Compound & Space group & Method & Wavenumber of the highest vibrational mode at the Brillouin zone center with TO–LO splitting [cm⁻¹] & Birefringence in the static limit \\
\hline
YTiRuO6 & C2/m & r²SCAN, with HSE06's ε∞ & 763 & 2.41 \\